Simulation summary

According to r2SCAN meta-GGA, calcium gallate (CaGa₂O₄) (space group #227) has a largest phonon frequency in the Brillouin zone of 719 cm-1, a mean vibrational frequency of 348 cm-1, a Θ_D from the first moment of the phonon DOS of 668 K, a largest phonon band gap of 24 cm-1, a ZPE of 64.7 meV/atom and a specific isochoric heat capacity c_v at T = 298 K of 0.557 J g⁻¹ K⁻¹.

According to r2SCAN meta-GGA, Y₅Sn₃P (space group #193) has a N(E_F) including spin-orbit coupling of 0.19 per eV per atom.

At the r2SCAN meta-GGA level, Sr₂AgAu₃Ga₄ (space group #115) shows a mean net atomic charge of Sr from Bader analysis of 1.44 e, a mean net atomic charge of Ag from Bader analysis of -0.43 e, a mean net atomic charge of Au from Bader analysis of -1.17 e and a mean net atomic charge of Ga from Bader analysis of 0.26 e.

At the HSE06 hybrid DFT level, indium bismuthide (InBi) (space group #129) (biaxially strained by +2.4% in the (001) plane) shows a Fermi-surface average of v_F of 7.214 10⁵ m/s and an average in-plane stress (tensile positive) of 1.512 GPa.